First-principles data

With DFT (PBEsol), we obtain for cubic TiRhAs in F-43m, no. 216 a lowest optical phonon at the zone centre (negative if imaginary) of 220.8 cm⁻¹, a mean electronic relative permittivity of 18.57, a mean linear thermal expansion coefficient at 300 K of 7.039 10⁻⁶/K, a mean Grüneisen parameter at 300 K of 1.590, a heat capacity at constant pressure at 300 K of 69.27 J/(mol K) and an entropy at 298.15 K of 83.58 J/(mol K). Calculations on Ba2As2O7 in P-1 with a learned potential, harmonic, at constant volume, on a structure that the potential relaxed and DFT didn't yield a harmonic heat capacity at 298 K by a learned potential of 207 J/(mol K). Calculations on monoclinic Ta2Nb4Si3C3 in C2/c, no. 15 with r2SCAN meta-GGA yield an energy above hull of 83 meV/atom, a cohesive energy of 7.14 eV/atom, a states at Fermi level of 0.29 per eV per atom, an unenhanced Sommerfeld coefficient of 8.3 mJ/(mol K²), a density of 8.53 g/cm³ and a formation energy with spin-orbit coupling of -0.599 eV/atom. With PBEsol+DMFT, we obtain for hexagonal Co3Ni in P63/mmc, no. 194 (external pressure of 8 GPa) an electronic heat capacity coefficient γ of 75.88 mJ/(mol K²). Calculations on orthorhombic VW in Cmme, no. 67 with r2SCAN meta-GGA yield a lowest optical phonon at the zone centre (negative if imaginary) of 105.5 cm⁻¹, a mean linear thermal expansion coefficient at 300 K of 5.606 10⁻⁶/K, a mean Grüneisen parameter at 300 K of 1.593, a heat capacity at constant pressure at 300 K of 47.54 J/(mol K) and an entropy at 298.15 K of 58.00 J/(mol K). Calculations on the (11-20) surface of MgTi2C in R-3m (4.6 Å film) with PBEsol+DMFT yield an electronic heat capacity coefficient γ of 13.948 mJ/(mol K²). Calculations on the (001) facet of tetragonal ScTiSi in P4/nmm, no. 129 (slab thickness = 7.2 Å) with PBEsol+DMFT yield an electronic heat capacity coefficient γ of 8.481 mJ/(mol K²). With PBEsol+DMFT, we obtain for Hf3TiFe8 in R3m an electronic heat capacity coefficient γ of 130.9 mJ/(mol K²).